DFT results

Crystal	Space group	Method	Result
SrYMg₂Ni₈	R3m, rhombohedral	DFT (r2SCAN)	PDOS(E_F) of strontium 4d orbitals per eV per atom of Sr 0.45; PDOS(E_F) of yttrium 4d orbitals per eV per atom of Y 0.51; PDOS(E_F) of nickel 3d orbitals per eV per atom of Ni 0.94
CoNi₂Pt₆	Fmmm, orthorhombic	DFT (r2SCAN)	PDOS(E_F) of cobalt 3d orbitals per eV per atom of Co 1.00; PDOS(E_F) of nickel 3d orbitals per eV per atom of Ni 1.01; PDOS(E_F) of platinum 5d orbitals per eV per atom of Pt 0.54
Mn4NiPd5	C2/m	DFT (r2SCAN)	PDOS(E_F) of manganese 3d orbitals per eV per atom of Mn 0.17; PDOS(E_F) of nickel 3d orbitals per eV per atom of Ni 0.78; PDOS(E_F) of palladium 4d orbitals per eV per atom of Pd 0.20
VMnRu2	P4/mmm	DFT (r2SCAN)	PDOS(E_F) of vanadium 3d orbitals per eV per atom of V 0.58; PDOS(E_F) of manganese 3d orbitals per eV per atom of Mn 0.35; PDOS(E_F) of ruthenium 4d orbitals per eV per atom of Ru 0.54
NiAu2Zn	P4mm	DFT (r2SCAN)	PDOS(E_F) of nickel 3d orbitals per eV per atom of Ni 0.77; PDOS(E_F) of gold 5d orbitals per eV per atom of Au 0.091; PDOS(E_F) of zinc 3d orbitals per eV per atom of Zn 0.010
TbMnB4	Pbam	DFT (r2SCAN)	PDOS(E_F) of terbium 5d orbitals per eV per atom of Tb 0.22; PDOS(E_F) of manganese 3d orbitals per eV per atom of Mn 0.80; PDOS(E_F) of boron 2p orbitals per eV per atom of B 0.11
ScZn₃	Cmcm, orthorhombic	DFT (r2SCAN)	PDOS(E_F) of scandium 3d orbitals per eV per atom of Sc 1.02; PDOS(E_F) of zinc 3d orbitals per eV per atom of Zn 0.009
Y3Ag3In8	Immm	DFT (r2SCAN)	PDOS(E_F) of yttrium 4d orbitals per eV per atom of Y 0.82; PDOS(E_F) of silver 4d orbitals per eV per atom of Ag 0.062; PDOS(E_F) of indium 5s orbitals per eV per atom of In 0.045; PDOS(E_F) of indium 5p orbitals per eV per atom of In 0.20
La₅ZnIn₄	P4/mmm, tetragonal	DFT (r2SCAN)	PDOS(E_F) of lanthanum 5d orbitals per eV per atom of La 0.79; PDOS(E_F) of lanthanum 4f orbitals per eV per atom of La 0.073; PDOS(E_F) of zinc 3d orbitals per eV per atom of Zn 0.013; PDOS(E_F) of indium 5s orbitals per eV per atom of In 0.033; PDOS(E_F) of indium 5p orbitals per eV per atom of In 0.32
Ba8Mg2In	C2/m	DFT (r2SCAN)	PDOS(E_F) of barium 5d orbitals per eV per atom of Ba 0.68; PDOS(E_F) of indium 5s orbitals per eV per atom of In 0.020; PDOS(E_F) of indium 5p orbitals per eV per atom of In 0.47
Pt₂Au	I4/mmm, tetragonal	DFT (r2SCAN)	PDOS(E_F) of platinum 5d orbitals per eV per atom of Pt 1.52; PDOS(E_F) of gold 5d orbitals per eV per atom of Au 0.34
Ti₃Nb₂Pd	P4/mmm, tetragonal	DFT (r2SCAN)	PDOS(E_F) of titanium 3d orbitals per eV per atom of Ti 1.00; PDOS(E_F) of niobium 4d orbitals per eV per atom of Nb 1.09; PDOS(E_F) of palladium 4d orbitals per eV per atom of Pd 0.16
Ba₃Pd₃Cu	C2/m, monoclinic	DFT (r2SCAN)	PDOS(E_F) of barium 5d orbitals per eV per atom of Ba 0.37; PDOS(E_F) of palladium 4d orbitals per eV per atom of Pd 0.087; PDOS(E_F) of copper 3d orbitals per eV per atom of Cu 0.072
BaAu₆Ga	R-3m, rhombohedral	DFT (r2SCAN)	PDOS(E_F) of barium 5d orbitals per eV per atom of Ba 0.25; PDOS(E_F) of gold 5d orbitals per eV per atom of Au 0.049; PDOS(E_F) of gallium 4s orbitals per eV per atom of Ga 0.075; PDOS(E_F) of gallium 4p orbitals per eV per atom of Ga 0.31
Zr₃Mn₂Si₃	Cmcm, orthorhombic	DFT (r2SCAN)	PDOS(E_F) of zirconium 4d orbitals per eV per atom of Zr 0.45; PDOS(E_F) of manganese 3d orbitals per eV per atom of Mn 0.48; PDOS(E_F) of silicon 3p orbitals per eV per atom of Si 0.091
W₂Ni₂₁B₆	Fm-3m, cubic	DFT (r2SCAN)	PDOS(E_F) of tungsten 5d orbitals per eV per atom of W 0.78; PDOS(E_F) of nickel 3d orbitals per eV per atom of Ni 0.53; PDOS(E_F) of boron 2p orbitals per eV per atom of B 0.19